Calculated properties

DFT-r2SCAN gives ZrCuSi (Pnma) a dω/dP of the highest-frequency phonon of 4.1 cm-1/GPa, a Grüneisen parameter of the highest-frequency mode of 1.68, a lowest Grüneisen parameter among modes from 50 cm-1 upward of 1.3 and a bulk modulus (K) of 155 GPa.